Simulation summary

| Crystal | Method | Result |
|---|---|---|
| TaN(10-10) (P-6m2) grown on orthorhombic GaO2H(100) | r²SCAN+rVV10 | shortest interatomic distance across the interface 2.14 Å; interface dipole potential step ΔV 0.132 eV |
| hexagonal PtSb(10-11) grown on hexagonal YCuO2(10-10) | r²SCAN+rVV10 | shortest interatomic distance across the interface 2.24 Å; interface dipole potential step ΔV 0.86 eV |
| hexagonal La(0001) grown on rhombohedral ScCl3(0001) | r²SCAN+rVV10 | shortest interatomic distance across the interface 3.11 Å; interface dipole potential step ΔV -0.946 eV |
| TaN(10-10) (P-62m) grown on monoclinic InGa3N4(010) [wurtzite (11-20)] | r²SCAN+rVV10 | shortest interatomic distance across the interface 2.05 Å; interface dipole potential step ΔV 0.77 eV |
| orthorhombic Cu2SnTe3(010) grown on cubic ZnS(110) | r²SCAN+rVV10 | shortest interatomic distance across the interface 2.35 Å; interface dipole potential step ΔV -0.28 eV |
| Fm-3m Au(111) on I41md NbAs(001) | r²SCAN+rVV10 | shortest interatomic distance across the interface 2.73 Å |
| I4/mcm W2B(101) on C2/m In2Si2O7(010) | r²SCAN+rVV10 | shortest interatomic distance across the interface 1.92 Å; interface dipole potential step ΔV 0.20 eV |
| orthorhombic Cu3Sn(100) grown on orthorhombic ScAlN2(010) [wurtzite (10-10)] | r²SCAN+rVV10 | shortest interatomic distance across the interface 2.04 Å; interface dipole potential step ΔV 2.37 eV |